ordered Al0.5In0.5N (space group #115) | DFT-HSE06 | theoretical band gap 2.27 eV [lab value: Al0.5In0.5N (alloy, wurtzite, P63mc): optical gap 2.56 eV (film, sputtered on sapphire, degenerate n-type 10^20-10^21 cm-3, Burstein-Moss shifted)]
BaB2Se4 (space group #9), absolute temperature 600 K | r2SCAN+rVV10 | intragrain lattice thermal conductivity along a for a grain size of 100 nm 0.41 W m-1 K-1 | lattice contribution to the thermal conductivity along b within one grain of size 100 nm 0.36 W m-1 K-1 | grain-interior phonon thermal conductivity parallel to c at 100 nm grain size 0.77 W m-1 K-1